Computed values

crystal  functional  remark  Schottky barrier height for electrons [eV]  Schottky barrier height for holes [eV]
NiGe on Ga2AsSb(001)  r²SCAN with HSE06 band edges  this method failed a lab check: a barrier's change between two contacts on one III–V crystal; this method failed a lab check: a barrier's change between two nitrides or other such compounds on Si or Ge  0.14  0.27